Simulation summary

r²SCAN gives monoclinic Zn2Fe6CN (space group C2/m, #12) (remark: metallic, and in good metals electrons carry most of the heat) a bulk over shear modulus of 1.90, a longitudinal sound speed of 6.20 km/s, a transverse sound speed of 3.45 km/s, a mean sound speed of 3.84 km/s, a Debye temperature of 511 K and a minimum lattice thermal conductivity of 1.5 W/(m K). r²SCAN predicts that tetragonal PaKOS2 (space group P4/mmm, #123) has a field gradient Vzz (O) of 0.66 ×10²¹ V/m², a field gradient's asymmetry (O) of 0.00, a quadrupole coupling size (O) of 0.408 MHz, a highest NQR line (O) of 0.122 MHz, a field gradient Vzz (S) of -2.51 ×10²¹ V/m² and a field gradient's asymmetry (S) of 0.31. AM05 gives hexagonal CoZr6Se2 (space group P-62m, #189) a theoretical band gap of 0.0 eV. mBJ gives rhombohedral ZnSiN2 (space group R-3m, #166) (ε_[0001] = +2.4%, uniaxial) a mean electron mass of 0.48 electron masses. r²SCAN predicts that monoclinic Si (space group C2/m, #12) has a highest phonon frequency of 542 cm-1, a mean phonon frequency of 331 cm-1, a Debye temperature of the mean phonon frequency of 635 K, a widest phonon gap of 0 cm-1, a zero point energy of 61.6 meV/atom and an isochoric specific heat at 298 K of 0.705 J/(g K). When Si (Fd-3m) is measured, the Debye temperature is 647 K. r²SCAN predicts that tetragonal OsNaRbO4 (space group I-4, #82) has a theoretical least direct gap of 1.63 eV and a theoretical band gap with spin-orbit coupling of 1.45 eV. r²SCAN predicts that half-Heusler ZrFeTe (at T = 600 K) has a frequency below which heat is carried in 100 nm grains (50%) of 119 cm-1 and a frequency below which heat is carried in 100 nm grains (90%) of 191 cm-1. r²SCAN gives tetragonal In4Au3PtSr2 (space group P-4m2, #115) a field gradient Vzz (Sr) of 0.42 ×10²¹ V/m², a field gradient's asymmetry (Sr) of 0.69, a quadrupole coupling size (Sr) of 3.12 MHz and a highest NQR line (Sr) of 0.499 MHz. r2SCAN+rVV10 gives the PdTe2–monolayer α-In2Se3 (octahedral In down) interface a unrelaxed work of separation of 0.335 J/m², a spacing of 3.03 Å, a work function of the contact of 4.777 eV and a change of vacuum level on adding the sheet of -0.925 eV. r²SCAN predicts that TiNb5C6 (space group C2/m) has a mean interband ε2 from 800 to 2500 nm of 14. r2SCAN+rVV10 gives Cs2PaF6 (space group P-3m1) a density of 5.55 g/cm³, an energy above competing phases of 4 meV/atom and a cohesive energy of 5.24 eV/atom. HSE06 predicts that FrMnSe2 (space group C2/c) has a theoretical least direct gap of 1.15 eV and a theoretical band gap with spin-orbit coupling of 1.13 eV. HSE06+SOC predicts that electrons in the conduction band of trigonal VZnAsO6 (space group P-31c, #163) has a Seebeck coefficient at 900 K (doping 1e+18 per cm³) of -752 μV/K, a Seebeck coefficient at 900 K (doping 1e+19 per cm³) of -554 μV/K, a Seebeck coefficient at 900 K (doping 1e+20 per cm³) of -359 μV/K and a Seebeck coefficient at 900 K (doping 1e+21 per cm³) of -186 μV/K. vdW-DF2 predicts that tetragonal Au2Cs3I (space group P4/mmm, #123) (remark: without LO-TO splitting) has a top optical phonon of 77 cm⁻¹. r2SCAN+SOC gives electrons in the conduction band of rhombohedral HoLiS2 (space group R-3m, #166) a Seebeck coefficient at 300 K (doping 1e+18 per cm³) of -515 μV/K, a Seebeck coefficient at 300 K (doping 1e+19 per cm³) of -319 μV/K, a Seebeck coefficient at 300 K (doping 1e+20 per cm³) of -140 μV/K and a Seebeck coefficient at 300 K (doping 1e+21 per cm³) of -37 μV/K. r²SCAN predicts that monoclinic Ga2Cu8Si (space group C2/m, #12) has a volume of 12 Å³ per atom. r²SCAN predicts that Mn4FeGe (space group Cmmm) has a bulk modulus of 105 GPa. LDA gives tetragonal AlCu2BSe4 (space group I-4, #82) a hole mass (harmonic mean over directions) of 0.388 m_e. PBEsol predicts that monoclinic RbCN has a mean electron mass of 1.07 electron masses. HSE06 gives orthorhombic SnPb3Se4 (space group Pmn21, #31) a theoretical widest gap near the Fermi level of 0.441 eV and a theoretical gap between filled and empty levels of 0.441 eV. r²SCAN predicts that tetragonal Al2AgTi (space group P4mm, #99) has a volume of 16 Å³ per atom. r²SCAN gives orthorhombic AlPtRuSc (space group Pmmm, #47) a plasma frequency of 3.24 eV, a rms Fermi velocity of 5.83 ×10⁵ m/s, a resistivity times mean free path of 29.7 ×10⁻¹⁶ Ω m², a lowest plasma frequency of 2.82 eV, a highest plasma frequency of 3.67 eV and a resistivity times mean free path along best axis of 25.8 ×10⁻¹⁶ Ω m². r²SCAN predicts that orthorhombic ZnHgS2 (space group Pmc21, #26) (remark: without LO-TO splitting) has a top optical phonon of 323 cm⁻¹. r²SCAN predicts that tetragonal Rb4SSe (space group P4/mmm, #123) (fixed K4SSe cell) has a mean distance to the nearest neighbour of 3.246 Å and a mean distance from the Rb site to its 10 nearest neighbours of 3.571 Å.